Computed values

Within r²SCAN+rVV10, Pnma Cr3C(010) on Fm-3m PbSe(111) is found to have a closest atomic contact across the interface of 2.44 Å.